Simulation summary

HSE06 hybrid DFT gives LiSrSeBr [R-3m, rhombohedral] a calculated band gap of 4.32 eV.
GW (G₀W₀@r²SCAN) gives YBiO4 [C2/c] a calculated band gap of 2.37 eV.
r2SCAN meta-GGA predicts that ZrTi4Zn [P4/mmm, tetragonal] has a calculated band gap of 0.00 eV.
r2SCAN meta-GGA predicts that Zn2MoO4(TeO3) [P21] has a calculated band gap of 3.82 eV.
r2SCAN meta-GGA gives Ca2Ni6GaC [R-3m] a calculated band gap of 0.00 eV.
HSE06 hybrid DFT gives Ba2MnPdO6 [R-3m] a calculated band gap of 1.69 eV.
r²SCAN+rVV10 predicts that La2AsIBr [P3m1, trigonal] has a calculated band gap of 0.00 eV.
GW (G₀W₀@r²SCAN) predicts that Ba3CaTi2O8 [P-3m1, trigonal] has a calculated band gap of 6.57 eV.